{"compound": "Zn2VO3(PO4)", "space_group": "Cm, monoclinic", "method": "r2SCAN", "maximum phonon frequency [1/cm]": 1132, "highest LO phonon frequency at Γ [1/cm]": 1132, "mean vibrational frequency [1/cm]": 427, "Debye temperature from the first moment of the phonon density of states [K]": 819, "width of the widest forbidden frequency range between phonon bands [1/cm]": 143, "zero-point vibrational energy [meV atom⁻¹]": 79.4}
{"compound": "Ge0.26Te0.09Se0.65 glass", "method": "r2SCAN+rVV10", "remark": "a learned potential made the glass", "volumetric mass density [g/cm^3]": 4.294, "Young's modulus of elasticity [GPa]": 13.000, "mean coordination number ⟨r⟩": 2.537, "bond length averaged over all bonds [angstrom]": 2.407, "E_form [eV atom⁻¹]": -0.142}
{"compound": "stillwellite-type PrGeBO5", "space_group": "P31, trigonal", "method": "r2SCAN", "hole effective mass along [001] [m_e]": 1.0}
{"compound": "ZrNbAlC", "space_group": "P-6m2, hexagonal", "method": "r2SCAN", "shear modulus G [GPa]": 106, "Young's modulus of elasticity [GPa]": 261, "Poisson's ratio ν": 0.23, "ρ_calc [g/cm^3]": 5.86, "bulk modulus of elasticity [GPa]": 159, "universal anisotropy": 0.07}
{"compound": "Nb3ZnN", "space_group": "Cmcm, orthorhombic", "method": "r2SCAN", "B_0 [GPa]": 213}
{"compound": "YMnSi", "space_group": "P4/nmm, tetragonal", "method": "r2SCAN with spin-orbit coupling, self-consistent", "MCA constant K from self-consistent r2SCAN calculations [MJ/m³]": 0.34, "MAE per magnetic atom (r2SCAN, self-consistent) [meV]": 0.122}
{"compound": "BaCrMoTe4", "space_group": "P-1, triclinic", "method": "r2SCAN", "mean atomic volume [Å3/atom]": 34.4}
{"compound": "CuGaO2(01-12)/AgI(100), coincidence cell 2", "method": "r2SCAN+rVV10 with HSE06 band edges", "valence band offset E_v(film) − E_v(substrate) [eV]": -0.490, "conduction band offset E_c(film) − E_c(substrate) [eV]": -0.325}
{"compound": "KLiNpBr6", "space_group": "P-31c, trigonal", "method": "r2SCAN+rVV10", "energy above hull (E_hull) [meV atom⁻¹]": 23, "cohesive energy E_c [eV atom⁻¹]": 3.57, "ρ_calc [g/cm^3]": 4.20, "heat of formation with spin-orbit effects included [eV atom⁻¹]": -1.744}
{"compound": "CsBeUS4", "space_group": "P21/m, monoclinic", "method": "r2SCAN+rVV10", "conduction-band effective mass along a [m_e]": 0.92, "electron effective mass along the b axis [m_e]": 19}
{"compound": "CuAlCl4", "space_group": "P-42c", "method": "r2SCAN with HSE06 band edges", "remark": "only lower bounds", "Fermi-level limit for hole doping measured upward from the top of the valence band [eV]": 0.00, "n-type doping limit (E_CBM − E_F) [eV]": 2.86}
{"compound": "SrPbHgO2Cl2", "space_group": "Cm, monoclinic", "method": "r2SCAN with spin–orbit coupling", "magnitude of the valence-band spin splitting [meV]": 54, "valence-band linear Rashba/Dresselhaus spin-splitting coefficient [eV Å]": 0.22, "energy separation of the spin-split conduction bands [meV]": 110, "spin-splitting parameter α of the conduction band [eV Å]": 0.79}